* tetragonal HfAu4 in I4/m: DFT-r2SCAN volume of the unit cell 178.2 Å³, number of formula units Z 2
* tetragonal TaAs in I4_1md: DFT-PBE unit cell volume 141.2 Å³, number of atoms in the cell 8
* rhombohedral Cr6PSb5 in R32: SevenNet-l3i5 (machine-learned potential) unit cell volume (hexagonal axes) 695.0 Å³, number of formula units Z 3
* MnB4 in Immm: DFT-PBEsol unit cell volume 71.95 Å³, number of formula units Z 2, volume per atom 7.195 Å³
* trigonal SnO2 in P3_221: DFT (LDA) cell volume (9 atoms) 132.0 Å³
* W2MoSi6 in C222: PET-OMat-S (machine-learned potential) conventional cell volume (Z = 2) 244.5 Å³, volume per atom 13.58 Å³
* B2 RhAl in Pm-3m: DFT-PBEsol unit-cell volume 26.25 Å³, number of formula units Z 1, volume per atom 13.12 Å³
* trigonal Pd4Cu3Al2 in P-3m1: EAM (force field) unit cell volume 129.1 Å³, number of atoms in the cell 9